Calculated properties

When Ce<sub>5</sub>Sb<sub>3</sub> in P6<sub>3</sub>/mcm is calculated with r²SCAN+rVV10, the magnetic moment on the antimony atom is -0.04 μB.
When Tl<sub>2</sub>MgSrCl<sub>6</sub> in R-3 is calculated with PBEsol, the formation energy per atom is -1.7 eV atom⁻¹.
We ran HSE06 on UCr<sub>2</sub>Tl<sub>2</sub>S<sub>6</sub> in C2/m and found that its computed lowest direct bandgap is 1.54 eV.
We ran r²SCAN with HSE06 band edges on a nitrogen atom occupying a sulfur lattice site (N<sub>S</sub>) in CuY<sub>3</sub>SiS<sub>7</sub> in P6<sub>3</sub> (growth environment most conducive to this defect, lattice site 6c (0.11, 0.58, 0.74)) and found that its defect formation energy of the +1 charge state for E<sub>F</sub> at the valence band edge is 2.28 eV and its defect formation energy of the -1 charge state for E<sub>F</sub> at the valence band edge is 3.32 eV.
When interstitial Ga in Bi25GaO39 in P1 (in the growth that favours it most) is calculated with r²SCAN with HSE06 band edges (remark: further charges may be stable), the defect formation energy of the +3 charge state for E<sub>F</sub> at the valence band edge is -3.33 eV, the defect formation energy of the +2 charge state for E<sub>F</sub> at the valence band edge is -1.16 eV and the defect formation energy of the +1 charge state for E<sub>F</sub> at the valence band edge is 0.75 eV.
We ran r2SCAN on Ga<sub>9</sub>Ru<sub>5</sub>La<sub>2</sub> in I4/mmm and found that its C<sub>abs</sub>/V of a small sphere in water (400–700 nm) is 12 μm²/μm³ and its C<sub>abs</sub>/V of a small sphere in water (700–1350 nm) is 4.0 μm²/μm³.
When a random solid solution of SrMg<sub>2</sub>Sb<sub>1.476</sub>As<sub>0.524</sub> in P-3m1 is calculated with r²SCAN+rVV10, the volume per atom is 29 Å³/atom.
When NbPtGa in F-43m is calculated with r²SCAN shifted to the HSE06 gap, the long-wavelength refractive index is 4.55, the optical dielectric constant is 20.7, the n at 589 nm is 5.65, the direct absorption onset at α = 1 μm⁻¹ is 1.07 eV, the computed absorption onset energy minus bandgap is 0.00 eV and the direct absorption onset at α = 10 μm⁻¹ is 1.55 eV.
We ran r2SCAN on CoMnHf<sub>2</sub> in Fm-3m and found that its D(E<sub>F</sub>) is 0.35 per eV per atom.
We ran PBEsol on RhCoRu2Ni2 in Cm (at 4 GPa) and found that its unit-cell edge length a is 5.191 Å, its b lattice parameter is 8.249 Å, its lattice parameter c is 6.751 Å, its crystal density is 11.27 g/cm³, its average nearest-neighbour interatomic distance is 2.499 Å and its minimum first-shell distance around Rh is 2.541 Å.
We ran r²SCAN+rVV10 on Ir<sub>3</sub>Sr<sub>2</sub>Ge<sub>3</sub> in P6<sub>3</sub>/mcm and found that its magnetization M is 0.0 μB per atom.
We ran r2SCAN on Ga<sub>3</sub>Rh<sub>4</sub>Hf in P4/mmm and found that its spectral reflectance R(λ) at 450 nm is 51 %, its spectral reflectance R(λ) at 550 nm is 47 %, its spectral reflectance R(λ) at 633 nm is 45 % and its spectral reflectance R(λ) at 650 nm is 46 %.
When LuZrFe8B2 in P6/mmm is calculated with r2SCAN, the magnetization M is 1.4 μB per atom.
We ran r2SCAN on Ca2HfO4 in Pbca and found that its u<sub>rms</sub>(O) along a at 298 K is 0.086 Å, its root-mean-square displacement of oxygen atoms along b at 298 K is 0.087 Å and its rms vibrational amplitude of oxygen in the c direction at 298 K is 0.084 Å.
When BiSb<sub>2</sub>As in R3m is calculated with r²SCAN+rVV10 (remark: metallic, and in good metals electrons carry most of the heat), the ratio of bulk modulus to shear modulus is 1.97, the longitudinal wave speed c<sub>L</sub> is 2.69 km s⁻¹, the v<sub>t</sub> is 1.48 km s⁻¹, the Debye velocity is 1.65 km s⁻¹, the Debye characteristic temperature is 157 K and the minimal lattice thermal conductivity (k<sub>min</sub>) is 0.32 W m-1 K-1.
When C7H17Cl2F3N2O4Pt in P-1 is calculated with r²SCAN+rVV10, the E_above_hull is 245 meV per atom, the E<sub>coh</sub> per atom is 4.12 eV atom⁻¹, the crystal density is 2.50 g/cm³ and the E<sub>form</sub> (SOC) is -0.618 eV atom⁻¹.
When Mn4P6N12S in I-43m (at 300 K) is calculated with r2SCAN, the isotopically pure lattice thermal conductivity is 26 W m-1 K-1, the isochoric heat capacity Cv is 2.02 MJ/(m³ K), the heat-capacity-weighted relative anharmonic linewidth (% of phonon frequency) is 0.74 and the cubic anharmonicity of the forces at classical thermal amplitudes as a percentage of the harmonic term is 12.
We ran r2SCAN on SrCu9Si2 in I41/amd and found that its maximum ρλ over the transport axes is 16.0 ×10⁻¹⁶ Ω m².
We ran r2SCAN on MgWO4 in Pbcn (at 300 K) and found that its intragranular κ<sub>lat</sub> along the a axis (grain size 100 nm) is 4.3 W m-1 K-1, its b-axis κ<sub>ph</sub> within one 100 nm crystallite is 3.9 W m-1 K-1 and its κ<sub>L</sub> along c in a single 100 nm grain is 3.9 W m-1 K-1.
We ran r2SCAN on PdScCa in P4/nmm and found that its plasma frequency is 3.22 eV, its RMS Fermi velocity is 3.13 ×10⁵ m/s, its λ × ρ<sub>0</sub> is 16.2 ×10⁻¹⁶ Ω m², its lowest plasma frequency ω<sub>p</sub> is 2.75 eV, its ω<sub>p</sub>,max is 3.43 eV and its electrical resistivity times electron mean free path (ρ·λ) for transport along the best axis is 14.4 ×10⁻¹⁶ Ω m².
When Ca<sub>6</sub>S<sub>5</sub> in C2/m is calculated with r2SCAN, the r2SCAN gap without SOC is 0.47 eV.
We ran r2SCAN on Al<sub>4</sub>Pt<sub>3</sub>NiCa<sub>2</sub> in P-4m2 (remark: metallic, and in good metals electrons carry most of the heat) and found that its ratio of bulk modulus to shear modulus is 4.75, its longitudinal wave speed c<sub>L</sub> is 4.27 km s⁻¹, its v<sub>t</sub> is 1.73 km s⁻¹, its Debye velocity is 1.96 km s⁻¹, its Debye characteristic temperature is 222 K and its minimal lattice thermal conductivity (k<sub>min</sub>) is 0.62 W m-1 K-1.
When alpha-iron tetraphosphide (300 K) is calculated with r2SCAN, the phonon thermal conductivity is 34 W m-1 K-1, the isotopically pure lattice thermal conductivity is 35 W m-1 K-1, the lattice thermal conductivity of a polycrystal with 100 nm grains is 17 W m-1 K-1, the lattice thermal diffusivity α<sub>L</sub> is 15 mm²/s, the isochoric heat capacity Cv is 2.30 MJ/(m³ K) and the heat-capacity-weighted relative anharmonic linewidth (% of phonon frequency) is 0.20.
When FeSr<sub>2</sub>BaO<sub>5</sub> in Immm is calculated with r²SCAN+U, the magnetization M is 0.4 μB per atom.